Compound & Space group & System & Method & Result \\
\hline
Sb2SiTi5 & I4/mcm & - & r²SCAN & energy above hull 0.0 meV/atom; cohesive energy 4.85 eV/atom; states at Fermi level 0.79 per eV per atom; unenhanced Sommerfeld coefficient 14.96 mJ/(mol K²); density 6.14 g/cm³; formation energy with spin-orbit coupling -0.697 eV/atom \\
H8Hf3Li & Pm-3m & element: H & r²SCAN, harmonic, at constant volume & harmonic heat capacity at 298 K by r2SCAN 118 J/(mol K) \\